Simulation summary

rMS-RPBEl gives rhombohedral CdIn2SiO6 (space group R3, no. 146) (+4.5% uniaxial strain along [0001]) a hole effective mass (harmonic mean over directions) of 2.229 m₀.
vdW-DF-cx predicts that rhombohedral LiNCO (space group R3m, no. 160) (remark: doubtful) has a hole effective mass (harmonic mean over directions) of 2.041 m₀.
rVV10 predicts that triclinic C6H7FO3 (space group P1, no. 1) (remark: doubtful) has a hole effective mass (harmonic mean over directions) of 5.879 m₀.
PBEsol predicts that monoclinic ordered PbS0.4Se0.4Te0.2 (space group C2/m, no. 12) (remark: doubtful: the gap is so narrow that the bands may be inverted) has a hole effective mass (harmonic mean over directions) of 0.105 m₀.
LDA gives monoclinic MgSb2F8 (space group C2/m, no. 12) (remark: doubtful: it relaxed to a cell whose proportions differ from the given one's by over 8%) a hole effective mass (harmonic mean over directions) of 1.802 m₀.
GLLB-SC gives rhombohedral B2PAs (space group R3m, no. 160) (-2.4% biaxial strain in the (10-10) plane) a hole effective mass (harmonic mean over directions) of 0.258 m₀.
PBEsol predicts that trigonal SrPb2Te3 (space group P-3m1, no. 164) has a hole effective mass (harmonic mean over directions) of 0.229 m₀, a polycrystalline shear modulus in the Voigt-Reuss-Hill approximation of 23.59 GPa, a Young's modulus (Voigt–Reuss–Hill average) of 59.54 GPa, an elastic tensor component C11 of 71.17 GPa and an elastic tensor component C12 of 19.72 GPa.
LDA gives trigonal InSbTeO6 (space group P312, no. 149) a hole effective mass (harmonic mean over directions) of 0.768 m₀.
r2SCAN predicts that orthorhombic ordered Ba0.75Ca0.25Se (space group Cmmm, no. 65) has a hole effective mass (harmonic mean over directions) of 0.499 m₀.
SCAN+rVV10 predicts that Sr2PtH4 (space group I4/mmm) has a hole effective mass (harmonic mean over directions) of 0.460 m₀.
r2SCAN+rVV10 gives InGa2Al2P5 (space group I-4m2) a hole effective mass (harmonic mean over directions) of 0.298 m₀.
r2SCAN predicts that trigonal ordered Cs0.5Rb0.5Te0.5Se0.5 (space group P3m1, no. 156) has a hole effective mass (harmonic mean over directions) of 1.858 m₀.
TASK gives rhombohedral SrPtI6 (space group R-3m, no. 166) a hole effective mass (harmonic mean over directions) of 1.638 m₀.
MN15-L gives cubic MgNbOsGa (space group F-43m, no. 216) a hole effective mass (harmonic mean over directions) of 0.465 m₀.
LDA predicts that monoclinic BaAgBiTe3 (space group P2_1/m, no. 11) (remark: doubtful) has a hole effective mass (harmonic mean over directions) of 0.961 m₀.
WC predicts that tetragonal ordered Ga0.2Al0.8N (space group I4/m, no. 87) has a hole effective mass (harmonic mean over directions) of 0.634 m₀.